TiNbGaC [P-3m1] by hybrid DFT (HSE06) -> volume of the unit cell (8 atoms) 111.1 Å³
spinel CuV2S4 by B3LYP -> cell volume V 1024 Å³, number of atoms in the cell 56
tantalum oxide tribromide (TaOBr3) [P42/m, tetragonal] by DFT (r2SCAN) -> volume of the conventional unit cell (20 atoms) 651.4 Å³, volume per atom 32.57 Å³
C14H8ClNO2 [P212121, orthorhombic] by DFT (LDA) -> unit cell volume 999.3 Å³, number of formula units Z 4
CsRhTe2 [R-3m] by DFT (LDA) -> unit-cell volume (hexagonal axes) 351.3 Å³, number of atoms in the cell 12
Ta2Ru [I4/mmm] by SevenNet-l3i5 (machine-learned potential) -> cell volume 100.6 Å³, number of atoms in the cell 6, volume per atom 16.76 Å³
HfMoO4 [I41/amd] by DFT (r2SCAN) -> volume of the conventional unit cell (Z = 4) 249.3 Å³
LaCu10In [Pmmm, orthorhombic] by DFT (r2SCAN) -> unit-cell volume 175.7 Å³, number of atoms in the cell 12
Ga3SbN4 [P3m1, trigonal] by GFN1-xTB (tight binding) -> unit-cell volume (Z = 1) 109.1 Å³
Ba2MoWO8 [I-4] by PET-MAD-S 1.6 (machine-learned potential) -> unit cell volume 402.9 Å³, number of atoms in the cell 24, volume per atom 16.79 Å³
AlB6As7 [R3, rhombohedral] by hybrid DFT (HSE06) -> conventional cell volume (hexagonal axes, Z = 3) 619.5 Å³, volume per atom 14.75 Å³
Hf3CN2 [I4/mmm] by MS0 -> cell volume 140.6 Å³, number of formula units Z 2